| Compound | Space group | System | Theory | Direction-averaged lattice thermal conductivity κ_lat at 300 K from the HSE06 phonon BTE with one element's atomic mass altered [W m-1 K-1] | Lattice thermal conductivity along the most conductive direction at 300 K from the Boltzmann transport equation (HSE06, atomic mass of one element changed) [W m-1 K-1] | Smallest eigenvalue of κ_lat (HSE06, phonon BTE, T = 300 K, one element's mass altered) [W m-1 K-1] | HSE06 BTE anisotropy factor of κ_lat (max/min over directions) at T = 300 K with the mass of one atomic species changed | Directionally averaged lattice thermal conductivity of the isotopically pure crystal at 300 K from the Boltzmann transport equation using HSE06, with an altered atomic mass for one element [W m-1 K-1] | HSE06-BTE average phonon linewidth normalized by frequency at 300 K with mass substitution on one element [%] |
|---|---|---|---|---|---|---|---|---|---|
| SiPN₃ | P2₁, monoclinic | temperature: 300, mass of: Si, mass: 118.7 | Boltzmann equation in the hybrid HSE06, with Si's mass set to 118.7 | 82.75 | 92.55 | 74.24 | 1.25 | 86.35 | 0.37 |
| AlZnSbTe | R3m, rhombohedral | temperature: 300, grain: 20, mass of: Al, mass: 114.8 | Boltzmann equation in the hybrid HSE06, with Al's mass set to 114.8 | 15.07 | 15.18 | 14.84 | 1.02 | 15.43 | 0.74 |